First-principles data

La2Co2Ni15 (R-3m) | r2SCAN meta-GGA | formation energy relative to the convex hull 39 meV atom⁻¹ | cohesion energy 4.70 eV/atom | electronic DOS g(E$_F$) 0.92 per eV per atom | bare Sommerfeld coefficient 41.0 mJ/(mol K²) | theoretical density 8.71 g/cm^3
hexagonal La$_3$Mg$_3$Ir$_2$Pd (P$\bar{6}$2m) | r2SCAN meta-GGA | formation energy relative to the convex hull 0.0 meV atom⁻¹ | cohesion energy 4.59 eV/atom | electronic DOS g(E$_F$) 0.59 per eV per atom | bare Sommerfeld coefficient 12.51 mJ/(mol K²) | theoretical density 7.91 g/cm^3 | formation energy per atom including spin-orbit coupling -0.651 eV/atom
orthorhombic Sc$_2$SiAs (Cmcm) | r2SCAN meta-GGA | formation energy relative to the convex hull 31 meV atom⁻¹ | cohesion energy 5.10 eV/atom | electronic DOS g(E$_F$) 0.30 per eV per atom | bare Sommerfeld coefficient 2.84 mJ/(mol K²) | theoretical density 4.12 g/cm^3
hexagonal La$_{10}$Si$_3$Sb$_3$ (P$\bar{6}$2m) | r2SCAN meta-GGA | formation energy relative to the convex hull 62 meV atom⁻¹ | cohesion energy 4.71 eV/atom | electronic DOS g(E$_F$) 0.72 per eV per atom | bare Sommerfeld coefficient 27.2 mJ/(mol K²) | theoretical density 6.00 g/cm^3 | formation energy per atom including spin-orbit coupling -0.898 eV/atom
trigonal RuIrPd (P3m1) | r2SCAN meta-GGA | formation energy relative to the convex hull 51 meV atom⁻¹ | cohesion energy 5.82 eV/atom | electronic DOS g(E$_F$) 1.04 per eV per atom | bare Sommerfeld coefficient 7.38 mJ/(mol K²) | theoretical density 15.6 g/cm^3 | formation energy per atom including spin-orbit coupling 0.009 eV/atom
Hf2VIn (P4/mmm) | r2SCAN meta-GGA | formation energy relative to the convex hull 0.0 meV atom⁻¹ | cohesion energy 5.12 eV/atom | electronic DOS g(E$_F$) 0.50 per eV per atom | bare Sommerfeld coefficient 4.68 mJ/(mol K²) | theoretical density 10.86 g/cm^3 | formation energy per atom including spin-orbit coupling -0.176 eV/atom
hexagonal ZnGa$_3$Al$_3$ (P6$_3$/m) | r2SCAN meta-GGA | formation energy relative to the convex hull 137 meV atom⁻¹ | cohesion energy 2.83 eV/atom | electronic DOS g(E$_F$) 0.37 per eV per atom | bare Sommerfeld coefficient 6.02 mJ/(mol K²) | theoretical density 5.09 g/cm^3
monoclinic IrPtBi$_4$ (P2/m) | r2SCAN+rVV10 | formation energy relative to the convex hull 110 meV atom⁻¹ | cohesion energy 4.04 eV/atom | electronic DOS g(E$_F$) 0.60 per eV per atom | bare Sommerfeld coefficient 8.52 mJ/(mol K²) | theoretical density 13.09 g/cm^3 | formation energy per atom including spin-orbit coupling -0.007 eV/atom
monoclinic Ca$_6$CuN (C2/m) | r2SCAN+rVV10 | formation energy relative to the convex hull 81 meV atom⁻¹ | cohesion energy 3.07 eV/atom | electronic DOS g(E$_F$) 0.64 per eV per atom | bare Sommerfeld coefficient 12.16 mJ/(mol K²) | theoretical density 2.17 g/cm^3
C9H13EuN4O9 (P-1) | r2SCAN+rVV10 | formation energy relative to the convex hull 157 meV atom⁻¹ | cohesion energy 4.85 eV/atom | electronic DOS g(E$_F$) 0.15 per eV per atom | bare Sommerfeld coefficient 13.0 mJ/(mol K²) | theoretical density 2.48 g/cm^3
Ba2Ni2Ga (R-3m) | r2SCAN+rVV10 | formation energy relative to the convex hull 0.0 meV atom⁻¹ | cohesion energy 3.70 eV/atom | electronic DOS g(E$_F$) 0.77 per eV per atom | bare Sommerfeld coefficient 9.10 mJ/(mol K²) | theoretical density 5.48 g/cm^3
orthorhombic Lu$_3$Ge$_4$ (Cmcm) | r2SCAN meta-GGA | formation energy relative to the convex hull 0.0 meV atom⁻¹ | cohesion energy 4.84 eV/atom | electronic DOS g(E$_F$) 0.25 per eV per atom | bare Sommerfeld coefficient 4.13 mJ/(mol K²) | theoretical density 9.37 g/cm^3
orthorhombic Ga$_3$Sn (Cmcm) | r2SCAN meta-GGA | formation energy relative to the convex hull 153 meV atom⁻¹ | cohesion energy 2.79 eV/atom | electronic DOS g(E$_F$) 0.42 per eV per atom | bare Sommerfeld coefficient 3.96 mJ/(mol K²) | theoretical density 6.63 g/cm^3 | formation energy per atom including spin-orbit coupling 0.155 eV/atom
Ba2NiGa7 (P-4m2) | r2SCAN meta-GGA | formation energy relative to the convex hull 84 meV atom⁻¹ | cohesion energy 3.29 eV/atom | electronic DOS g(E$_F$) 0.50 per eV per atom | bare Sommerfeld coefficient 11.7 mJ/(mol K²) | theoretical density 6.34 g/cm^3
tetragonal V$_4$WPt$_5$ (P4/mmm) | r2SCAN meta-GGA | formation energy relative to the convex hull 47 meV atom⁻¹ | cohesion energy 6.05 eV/atom | electronic DOS g(E$_F$) 0.76 per eV per atom | bare Sommerfeld coefficient 17.9 mJ/(mol K²) | theoretical density 15.61 g/cm^3 | formation energy per atom including spin-orbit coupling -0.541 eV/atom
monoclinic Sr$_2$CuGe$_2$ (C2/m) | r2SCAN meta-GGA | formation energy relative to the convex hull 29 meV atom⁻¹ | cohesion energy 3.60 eV/atom | electronic DOS g(E$_F$) 0.50 per eV per atom | bare Sommerfeld coefficient 5.95 mJ/(mol K²) | theoretical density 5.03 g/cm^3
C54 TiGe2 (Fddd) | r2SCAN meta-GGA | formation energy relative to the convex hull 49 meV atom⁻¹ | cohesion energy 4.54 eV/atom | electronic DOS g(E$_F$) 0.33 per eV per atom | bare Sommerfeld coefficient 2.31 mJ/(mol K²) | theoretical density 6.75 g/cm^3 [observed: density = 6.69 g/cm³ (TiSi2 type, X-ray)]
Ca2LaPt2 (P21/m) | r2SCAN meta-GGA | formation energy relative to the convex hull 28 meV atom⁻¹ | cohesion energy 4.86 eV/atom | electronic DOS g(E$_F$) 0.50 per eV per atom | bare Sommerfeld coefficient 5.85 mJ/(mol K²) | theoretical density 7.26 g/cm^3 | formation energy per atom including spin-orbit coupling -0.933 eV/atom
tetragonal NpCuPO (P4/nmm) | r2SCAN meta-GGA | formation energy relative to the convex hull 0.0 meV atom⁻¹ | cohesion energy 5.52 eV/atom | electronic DOS g(E$_F$) 0.07 per eV per atom | bare Sommerfeld coefficient 0.64 mJ/(mol K²) | theoretical density 9.73 g/cm^3 | formation energy per atom including spin-orbit coupling -1.889 eV/atom
Ba7Al4Bi9 (Pmmn) | r2SCAN+rVV10 | formation energy relative to the convex hull 0.0 meV atom⁻¹ | cohesion energy 3.51 eV/atom | electronic DOS g(E$_F$) 0.03 per eV per atom | bare Sommerfeld coefficient 1.4 mJ/(mol K²) | theoretical density 6.59 g/cm^3 | formation energy per atom including spin-orbit coupling -0.811 eV/atom
orthorhombic PuTcB$_4$ (Pbam) | r2SCAN meta-GGA | formation energy relative to the convex hull 0.0 meV atom⁻¹ | cohesion energy 6.32 eV/atom | electronic DOS g(E$_F$) 0.52 per eV per atom | bare Sommerfeld coefficient 7.38 mJ/(mol K²) | theoretical density 10.26 g/cm^3 | formation energy per atom including spin-orbit coupling -0.629 eV/atom
LiY3Rh2 (P-3m1) | r2SCAN meta-GGA | formation energy relative to the convex hull 18 meV atom⁻¹ | cohesion energy 4.76 eV/atom | electronic DOS g(E$_F$) 0.50 per eV per atom | bare Sommerfeld coefficient 7.14 mJ/(mol K²) | theoretical density 6.36 g/cm^3
orthorhombic Fe$_3$Co$_3$Si$_2$ (Pmmm) | r2SCAN meta-GGA | formation energy relative to the convex hull 65 meV atom⁻¹ | cohesion energy 5.01 eV/atom | electronic DOS g(E$_F$) 0.26 per eV per atom | bare Sommerfeld coefficient 4.96 mJ/(mol K²) | theoretical density 7.62 g/cm^3
monoclinic MnSe$_2$Br (C2/m) | r2SCAN+rVV10 | formation energy relative to the convex hull 97 meV atom⁻¹ | cohesion energy 3.20 eV/atom | electronic DOS g(E$_F$) 0.21 per eV per atom | bare Sommerfeld coefficient 2.00 mJ/(mol K²) | theoretical density 5.18 g/cm^3